{"formula": "tetragonal BaPd4SnAs2", "sg": "P4/mmm", "xc": "r2SCAN", "Vzz(Ba) [×10²¹ V/m²]": -2.21, "ηQ(Ba)": 0.00, "magnitude of CQ(Ba) [MHz]": 12.6, "frequency of the uppermost Ba NQR line [MHz]": 6.31, "Vzz(Sn) [×10²¹ V/m²]": 1.96, "ηQ(Sn)": 0.00}